Calculations on BBi (space group R-3m) with r2SCAN+rVV10 yield an atomic volume of 22.3 Å3/atom. With MS2, we obtain for IrPdCuGa (space group F-43m) an atomic volume of 13.3 Å3/atom. Calculations on NbInO3 (space group R3m) with r2SCAN+D3(BJ) yield an atomic volume of 13.5 Å3/atom. With r2SCAN+rVV10, we obtain for ZrHfSe3Te (space group P3m1) an atomic volume of 26.8 Å3/atom. With MACE-MPA-0 (machine-learned potential), we obtain for Pd2PtCo (space group Pmmm) an atomic volume of 14.5 Å3/atom. With r2SCAN+rVV10, we obtain for Bi2Ba3S7 (space group C2/m) an atomic volume of 28.9 Å3/atom. With PBEsol, we obtain for Ru5Mn (space group Amm2) an atomic volume of 12.9 Å3/atom. With PBEsol, we obtain for ordered Sn0.4Si0.2Ge0.4 (space group R3m) an atomic volume of 26.7 Å3/atom. With PBEsol, we obtain for Ir3Mn (space group P4/mmm) (remark: not the ground state) an atomic volume of 13.4 Å3/atom. Calculations on LaAu4Al3 (space group P4/mmm) with r2SCAN yield an atomic volume of 20.0 Å3/atom. Calculations on HgCd2Te3 (space group Cc) with r2SCAN+rVV10 yield an atomic volume of 34.6 Å3/atom. Calculations on SnSc2MgO6 (space group R3) with LDA yield an atomic volume of 11.2 Å3/atom. Calculations on La5As4Bi (space group I4/mmm) (-2% strain applied along the [110] axis) with PBEsol yield an atomic volume of 29.4 Å3/atom. With r2SCAN, we obtain for RhNiMnMg (space group F-43m) an atomic volume of 13.6 Å3/atom. Calculations on MoAl2GaTe6 (space group P1) with r2SCAN+rVV10 yield an atomic volume of 30.3 Å3/atom. With r2SCAN, we obtain for CuIr2Ni (space group P4mm) an atomic volume of 12.7 Å3/atom.